Computed values

Task: estimate the DFT-r2SCAN result for GaCuTeS [Cc] (remark: signs depend on the cell's orientation).
Answer: second-order NLO tensor element d<sub>32</sub> 81.3 pm/V, second-order NLO tensor element d<sub>31</sub> -74.5 pm/V, second-order NLO tensor element d<sub>13</sub> -39.1 pm/V, second-order NLO tensor element d<sub>12</sub> -20.8 pm/V, second-order NLO tensor element d<sub>11</sub> -16.3 pm/V and second-order NLO tensor element d<sub>33</sub> 5.96 pm/V

Q: What does DFT-r2SCAN give for Cu3VTe3S [R3m] (remark: signs depend on the cell's orientation)?
A: The second-order NLO tensor element d<sub>22</sub> is 34.0 pm/V, the second-order NLO tensor element d<sub>33</sub> is 14.1 pm/V and the second-order NLO tensor element d<sub>31</sub> is 5.61 pm/V.

Q: What does DFT-r2SCAN give for In<sub>3</sub>ZnAsTe<sub>4</sub> [P1] (remark: signs depend on the cell's orientation)?
A: The second-order NLO tensor element d<sub>16</sub> is 2.18 pm/V, the second-order NLO tensor element d<sub>33</sub> is -1.10 pm/V, the second-order NLO tensor element d<sub>32</sub> is 0.92 pm/V and the second-order NLO tensor element d<sub>31</sub> is 0.68 pm/V.